## In2ZnSr2 (C2/m, no. 12)
r2SCAN results
E_hull: 26 meV per atom
atomization energy per atom: 2.44 eV atom⁻¹
DOS at EF: 0.69 per eV per atom
Sommerfeld parameter γ from the bare DOS at EF: 8.15 mJ/(mol K²)
crystal density: 5.14 g/cc

## Zn4Pd3Mn (P4/mmm, no. 123)
r2SCAN results
E_hull: 22 meV per atom
atomization energy per atom: 3.13 eV atom⁻¹
DOS at EF: 0.37 per eV per atom
Sommerfeld parameter γ from the bare DOS at EF: 6.88 mJ/(mol K²)
crystal density: 9.40 g/cc

## ordered Mg2RuGe0.5Si0.5 (P-6m2, no. 187)
r2SCAN results
E_hull: 66 meV per atom
atomization energy per atom: 3.80 eV atom⁻¹
DOS at EF: 0.55 per eV per atom
Sommerfeld parameter γ from the bare DOS at EF: 5.20 mJ/(mol K²)
crystal density: 4.85 g/cc

## ZnNi8Ge2 (C2/m, no. 12)
r2SCAN results
E_hull: 80 meV per atom
atomization energy per atom: 4.37 eV atom⁻¹
DOS at EF: 0.67 per eV per atom
Sommerfeld parameter γ from the bare DOS at EF: 17.4 mJ/(mol K²)
crystal density: 9.13 g/cc

## InBiLiO4 (Imma, no. 74)
r2SCAN results
E_hull: 127 meV per atom
atomization energy per atom: 4.00 eV atom⁻¹
DOS at EF: 0.27 per eV per atom
Sommerfeld parameter γ from the bare DOS at EF: 4.41 mJ/(mol K²)
crystal density: 6.56 g/cc
formation energy per atom including spin-orbit coupling: -1.417 eV atom⁻¹

## RhNiFe2 (Cmmm, no. 65)
r2SCAN results
E_hull: 89 meV per atom
atomization energy per atom: 4.95 eV atom⁻¹
DOS at EF: 0.75 per eV per atom
Sommerfeld parameter γ from the bare DOS at EF: 7.08 mJ/(mol K²)
crystal density: 9.06 g/cc

## TiTa3C4 (Pm-3m)
r2SCAN results
vibrational contribution to the entropy at 50 K: 8.8 J/(mol K)
vibrational contribution to the entropy at 100 K: 40.0 J/(mol K)
vibrational contribution to the entropy at 200 K: 100.0 J/(mol K)
vibrational contribution to the entropy at 298 K: 151.2 J/(mol K)
vibrational contribution to the entropy at 600 K: 267.2 J/(mol K)
vibrational contribution to the entropy at 1000 K: 364.0 J/(mol K)

## Rh2CuAl (P4/mmm)
PBEsol+DMFT results
γ: 12.600 mJ/(mol K²)

## Ag3Sn with Zn on 1 of 6 Sn sites
r2SCAN results
reaction volume change ΔV/V0 (elements → compound): -4.54 %
enthalpy of formation: -0.00803 eV/atom
energy relative to competing phases: 0.0057 eV/atom

## Zn2Mg9Y (I41/amd, no. 141)
r2SCAN results
E_hull: 59 meV per atom
atomization energy per atom: 1.93 eV atom⁻¹
DOS at EF: 0.39 per eV per atom
Sommerfeld parameter γ from the bare DOS at EF: 11.2 mJ/(mol K²)
crystal density: 2.79 g/cc

## Na2TlMnI6 (R3)
r2SCAN+U+rVV10 results
E_hull: 79 meV per atom
DOS at EF: 0.12 per eV per atom
Sommerfeld parameter γ from the bare DOS at EF: 2.8 mJ/(mol K²)
crystal density: 4.84 g/cc
formation energy per atom including spin-orbit coupling: -0.895 eV atom⁻¹

## ScS2 (P2/c, no. 13)
PET-MAD, harmonic, on a structure that the potential relaxed and DFT didn't results
upper-to-lower edge frequency ratio of the lowest phonon band gap (machine-learning potential, 1 if no gap): 1.05
vibrational zero-point energy calculated with a machine learning force field: 41.1 meV per atom
harmonic lattice entropy at 298 K from ML force field phonons: 83.1 J/(mol K)

## V2Rh3Cu (P2/m)
r2SCAN results
E_hull: 80 meV per atom
atomization energy per atom: 5.22 eV atom⁻¹
DOS at EF: 0.73 per eV per atom
Sommerfeld parameter γ from the bare DOS at EF: 10.32 mJ/(mol K²)
crystal density: 9.84 g/cc

## NiSn(PO4)2 (P21/m)
r2SCAN+U results
constant-volume heat capacity at 50 K: 24 J/(mol K)
constant-volume heat capacity at 100 K: 74 J/(mol K)
constant-volume heat capacity at 200 K: 149 J/(mol K)
constant-volume heat capacity at 298 K: 194 J/(mol K)
constant-volume heat capacity at 600 K: 259 J/(mol K)
constant-volume heat capacity at 1000 K: 282 J/(mol K)

## La2BC2 (I4/mmm, no. 139)
r2SCAN results
E_hull: 0.0 meV per atom
atomization energy per atom: 6.29 eV atom⁻¹
DOS at EF: 0.28 per eV per atom
Sommerfeld parameter γ from the bare DOS at EF: 3.30 mJ/(mol K²)
crystal density: 5.98 g/cc

## InZn4Mg (F-43m, no. 216)
r2SCAN results
E_hull: 74 meV per atom
atomization energy per atom: 1.68 eV atom⁻¹
DOS at EF: 0.37 per eV per atom
Sommerfeld parameter γ from the bare DOS at EF: 5.22 mJ/(mol K²)
crystal density: 6.52 g/cc